Within r²SCAN, La2Mg3Zn [R-3m] is found to have a single-crystal elastic constant C11 of 74.1 GPa, a single-crystal elastic constant C12 of 22.2 GPa, a single-crystal elastic constant C13 of 25.8 GPa, a single-crystal elastic constant C33 of 73.7 GPa, a single-crystal elastic constant C44 of 22.1 GPa and a single-crystal elastic constant C14 of 3.3 GPa.

Y4Te3Se [Cmmm] was studied in r2SCAN+rVV10, where its avg. Bader charge (Y) equals 1.63 e, its avg. Bader charge (Te) equals -1.55 e and its avg. Bader charge (Se) equals -1.86 e.

Within r2SCAN+rVV10 and r2SCAN, orthorhombic ZnHgSe₂ [Pmn2₁] is found to have a single-crystal elastic constant C11 of 86.8 GPa, a single-crystal elastic constant C12 of 33.8 GPa, a single-crystal elastic constant C13 of 50.3 GPa, a single-crystal elastic constant C22 of 96.6 GPa, a single-crystal elastic constant C23 of 52.6 GPa and a single-crystal elastic constant C33 of 74.6 GPa.

Within r2SCAN+rVV10, tetragonal Bi₂SnGa₂ [I4/mmm] is found to have a cell volume per atom of 26 Å³ per atom.

tetragonal ZnCuAgSiTe₄ [I4̄] was studied in HISS, where its electron effective mass equals 0.30 m₀.

orthorhombic GaYBa₂Te₅ [Cmc2₁] was studied in r2SCAN+SOC (remark: The undoped crystal's own electrons and holes change the coefficient by 10 μV/K or more up to 10¹⁸ per cm³ at 600 K and up to 10¹⁹ at 900 K, and the second set's often at heavier doping and lower temperature too. Those values, of which some even have their sign reversed, hang on the gap, and on giving electrons and holes the same relaxation time. r2SCAN usually makes a gap too narrow. HSE06 gives these bands a gap of 0.82 eV), where its intrinsic a-axis thermopower at 300 K equals -634 μV K⁻¹, its intrinsic a-axis thermopower at 600 K equals -403 μV K⁻¹, its intrinsic a-axis thermopower at 900 K equals -310 μV K⁻¹, its b-axis Seebeck coefficient αb (undoped, T = 300 K) equals 582 μV K⁻¹, its b-axis Seebeck coefficient αb (undoped, T = 600 K) equals 442 μV K⁻¹ and its b-axis Seebeck coefficient αb (undoped, T = 900 K) equals 396 μV K⁻¹.

CoAg [R-3m] (+1.6% biaxial strain in the (0001) plane, other dimensions held) was studied in GGA-PBEsol, where its E(ε) − E(0) equals 8.293 meV atom⁻¹ and its avg. in-plane stress (+ = tension) equals 5.877 GPa.

Within HSE12s, the point defect V_In (q = 0) in monoclinic In₂Co₃O₈ [C2/m] (supercell size: 26 atoms) is found to have a total spin moment ms of the cell of 5 μB and a max. atomic spin moment ms of 1.130 μB.

a Ba₂PdF₆(100) (Cmce)/FeGa₃(001) (P4₂/mnm) stack was studied in r2SCAN+rVV10 with HSE06 band edges, where its band offset VBM(Ba₂PdF₆) − VBM(FeGa₃) equals -2.42 eV and its band offset CBM(Ba₂PdF₆) − CBM(FeGa₃) equals 0.69 eV.

hexagonal CaAs₂O₆ [P6₃/mcm] (absolute temperature 600 K) was studied in r²SCAN, where its 3rd-order/2nd-order force ratio in percent for thermal displacements with classical statistics equals 16, its four-phonon share of heat-carrying phonon scattering in per cent equals 7 and its percentage of lattice thermal conductivity from wave-like tunnelling equals 7.

BaMgAg2In2 [P-3m1] was studied in r²SCAN, where its phonon-induced electrical resistivity parallel to the basal plane at 300 K equals 15.47 uOhm cm, its c-axis electron-phonon resistivity at 300 K equals 161.1 uOhm cm, its electron-phonon mass enhancement parameter λ equals 0.480 and its electronic mean free path ℓ at 300 K equals 8.526 nm.

Within SG4, hexagonal ZnIrNb [P6̄2m] is found to have a ΔHf of -0.4 eV atom⁻¹.

trigonal PtRbO₆I [P312] was studied in MACE-MPA-0 (machine-learned potential), where its G_VRH equals 20.37 GPa, its E_Hill equals 53.03 GPa, its elastic stiffness coefficient c11 equals 118.2 GPa, its elastic stiffness coefficient c12 equals 48.23 GPa, its elastic stiffness coefficient c13 equals 25.65 GPa and its elastic stiffness coefficient c33 equals 38.94 GPa.

Within r²SCAN, orthorhombic Ti₂O₃ [Immm] is found to have a K0 of 181 GPa. Experiment gives Ti2O3 (R-3c) a bulk modulus of 207.6 GPa (adiabatic).

Within revPBE, orthorhombic LiBH₄ [Pnma] (remark: it relaxed far from the starting structure) is found to have a ΔHf of -0.3 eV atom⁻¹. When LiBH4 (Pnma) is measured, the formation enthalpy is -45 kcal/mol (298 K).

orthorhombic B₆As [Cmcm] was studied in r2SCAN+rVV10, where its calculated band-gap energy equals 3.1 eV. In the lab, B6As (phase not stated) shows a band gap of 3.47 eV (indirect).

orthorhombic ZrSc₂N₃ [Immm] was studied in r²SCAN, where its Drude plasma energy ħΩ_p equals 5.46 eV, its rms electron group velocity at EF equals 8.31 ×10⁵ m/s, its ρλ equals 14.1 ×10⁻¹⁶ Ω m², its lowest Drude plasma frequency equals 5.21 eV, its ωp,max equals 5.73 eV and its figure of merit ρλ along the optimal transport axis equals 13.2 ×10⁻¹⁶ Ω m².

cubic Y₄O [Pm3̄m] was studied in r²SCAN, where its unscreened Drude ħω_p equals 2.24 eV, its lowest plasmon frequency equals 11.89 eV, its LSPR quality factor −ε′/ε″ (λ = 633 nm) equals 0.05, its solar absorptance at zero transmittance equals 46 %, its fraction of daylight transmitted by a 10-nm-thick film equals 33 % and its average imaginary part of the interband relative permittivity (800–2500 nm) equals 30.

orthorhombic Pd₂As [Cmc2₁] was studied in r²SCAN, where its intrinsic resistivity at 300 K equals 85 uOhm cm.

Within PBEsol+DMFT, orthorhombic FeNaF₃ [Cmcm] is found to have a largest lasting magnetic moment of any d shell in the paramagnetic regime of 3.916 μB and a highest instantaneous on-site magnetic moment of the d electrons of 3.927 μB.

Within r²SCAN, orthorhombic Ga₄Mg [Imma] is found to have a G-modulus of 12.3 GPa, a Young's modulus of 34.4 GPa, a ν of 0.40, a density of 5.59 g cm⁻³, an incompressibility K of 57.0 GPa and an elastic anisotropy index Aᵁ of 1.8.

Within r²SCAN, rhombohedral SnNa₂TeO₆ [R3] (ε_[0001] = +1%, uniaxial) is found to have an E(ε) − E(0) of 0.355 meV atom⁻¹ and a stress along the uniaxial loading direction (positive for tension) of 0.861 GPa.

Within r²SCAN, hexagonal PtY₈ [P6̄2m] is found to have a net spin moment of 0.1 μB/atom.

Within sX-LDA, monoclinic Al₂MgCaO₅ [Cm] is found to have a calculated band-gap energy of 4.5 eV.